DFT results

Compound  Symmetry  Case  Functional  Linear specific heat coefficient γ [mJ/(mol K²)]
Ni3Pt4Co  I4/mmm, tetragonal  -  PBEsol+DMFT  72.416
VMnGaC  P-6m2  -  PBEsol+DMFT  23.164
RhCo3  Pm-3m, cubic  -  PBEsol+DMFT  56.60
RuIr2AgCu4  R-3m  -  PBEsol+DMFT  30.904
Rh2NiS4  Fd-3m, cubic  -  PBEsol+DMFT  11.620
ZnFeMnMo  F-43m, cubic  (001) plane strained biaxially by -4.5%  PBEsol+DMFT  25.804
AlCu5AgRh  Pmm2, orthorhombic  applied [010]–[001] shear of +3.38%  PBEsol+DMFT  7.776
VWS4  Cmm2, orthorhombic  in the unit cell of WMoS4  PBEsol+DMFT  8.256
RhPd5V2  I4/mmm, tetragonal  -  PBEsol+DMFT  75.160
GaCr3C  Cmcm, orthorhombic  -  PBEsol+DMFT  17.870
Co7Nb2  C2/m, monoclinic  at p = 15 GPa  PBEsol+DMFT  48.375
FeLuC2  P4/nmm, tetragonal  -  PBEsol+DMFT  12.264
CuNiCo4  F-43m  -  PBEsol+DMFT  177.54
Ni2Pd  P-3m1, trigonal  -  PBEsol+DMFT  74.40
CuPtCo3  R3m, rhombohedral  at p = 2.5 GPa  PBEsol+DMFT  94.50
Ta2Ti3CN4  P3m1  -  PBEsol+DMFT  22.80